[r²SCAN+U] triclinic SrVF6 (space group P-1): cv at 298 K = 0.658 J/(g K)
[r²SCAN] Ta2O5 (space group Cm): cv at 298 K = 0.289 J/(g K)
[r²SCAN+rVV10] monoclinic Na2Ca3Br8 (space group C2/m): cv at 298 K = 0.389 J/(g K)
[r²SCAN] KZr2(PO4)3 (space group R-3c): cv at 298 K = 0.592 J/(g K)
[r²SCAN] 15R-ZnS (space group R3m): cv at 298 K = 0.461 J/(g K)
[r²SCAN] orthorhombic Cs2Li14Pb3O14 (space group Immm): cv at 298 K = 0.522 J/(g K)
[r²SCAN] monoclinic strontium pyrotantalate (space group C2/m): cv at 298 K = 0.331 J/(g K)
[r²SCAN+U] rhombohedral CaFe2Ti2(PO4)6 (space group R3): cv at 298 K = 0.702 J/(g K)